At the r2SCAN-L level, tetragonal Pt2AgCu (space group P4mm, no. 99) shows a cell volume (Z = 1) of 60.62 Å³.